Calculated properties

According to r2SCAN, niobium dioxyfluoride (NbO2F) (#9) has a calculated direct-gap volume deformation potential aV of -6.09 eV and a hydrostatic bulk modulus of 15.9 GPa. Experimentally, NbO2F (Pm-3m) has a bulk modulus of 24.8 GPa.
At the r²SCAN+rVV10 level, Mo2SeTe3 (#156) shows a calculated direct-gap volume deformation potential aV of -1.35 eV and a hydrostatic bulk modulus of 35.2 GPa.
At the r2SCAN level, SrZnTeO5 (C2/c) shows a calculated direct-gap volume deformation potential aV of -6.65 eV and a hydrostatic bulk modulus of 79.7 GPa.
At the r2SCAN level, Cr5CsS8 (#12) shows a calculated direct-gap volume deformation potential aV of 2.34 eV, a d ln M/d ln V of 0.37 and a hydrostatic bulk modulus of 62.4 GPa.
According to r²SCAN+U, AsClCo2O4 (#11) has a calculated direct-gap volume deformation potential aV of 1.87 eV, a d ln M/d ln V of 0.05 and a hydrostatic bulk modulus of 82.4 GPa.
According to r²SCAN+U, CuFeLaO6Zn (#7) has a calculated direct-gap volume deformation potential aV of 5.69 eV, a d ln M/d ln V of -0.22 and a hydrostatic bulk modulus of 111 GPa.